Crystal, Space group, Functional, Remark, Result
BaSrDyNbO6, P-1, DFT-r2SCAN, 4f levels left out, energy above hull (E_hull) 13 meV/atom; ρ_calc 6.54 g/cm3
rhombohedral Ag8SF6, "R-3, no. 148", DFT-r2SCAN, -, energy above hull (E_hull) 11 meV/atom; cohesive energy Ec 3.05 eV atom⁻¹; ρ_calc 7.02 g/cm3